DFT results

1. MgSi2B12 (space group Pnma, orthorhombic), Al replacing Si (Al_{Si}), direct coordinates 0.08 0.25 0.87, Wyckoff symbol 4c: r²SCAN with HSE06 band edges emission width at 300 K (electron capture at charge 0) 0.37 eV
2. In3O3N (space group R-3m): r²SCAN distance to the next valence band 0.00 eV
3. VFe2Ni (space group R-3m): MACE-MPA-0 (machine-learned potential) lowest optical phonon at the zone centre (negative if imaginary) -28.53 cm⁻¹
4. intermetallic BaCaLa (space group P4/nmm, tetragonal), neutral La monovacancy (V_{La}), relative to the pure elements, supercell of 24 atoms: GGA-PBEsol defect formation energy 1.53 eV
5. barium manganese tantalum oxide Ba2MnTaO6 (space group C2/c, monoclinic): r²SCAN+U Neel temperature 43 K, mean field temperature 85 K, Curie Weiss temperature 28 K, magnon bandwidth 21 meV, fastest magnon speed 7.1 km/s, slowest magnon speed 0.97 km/s
6. CdAl3SiP5 (space group P2_1, monoclinic): r²SCAN net moment 0.00 μB per atom
7. TeSe2 (space group R-3m), electrons: HSE06 + SOC Seebeck coefficient at 600 K (doping 1e+18 per cm³) -145 μV/K, Seebeck coefficient at 600 K (doping 1e+19 per cm³) -133 μV/K, Seebeck coefficient at 600 K (doping 1e+20 per cm³) -62 μV/K
8. ScSb2S4Br (space group C2/m): DD-PBE0+SOC calculated band gap 1.89 eV
9. intermetallic Mg2AuGa (space group Fm-3m, cubic): r²SCAN calculated band gap with spin-orbit coupling 0.00 eV
10. Cu3TeS3Br (space group R3m, rhombohedral): r²SCAN energy of formation -0.23 eV per atom
11. gold phosphide Au2P7 (space group C2/m, monoclinic): r²SCAN elastic constant (C46) -10.0 GPa
12. intermetallic Rh3PtZn4 (space group R-3m, rhombohedral): r²SCAN bulk modulus 198 GPa